r2SCAN+rVV10 run on RbLiCu2Cl4 [#23] finished: net moment per formula unit = 0.00 μB
DFT (r2SCAN) run on Sc2InN2 [#71] finished: net moment per formula unit = 0.00 μB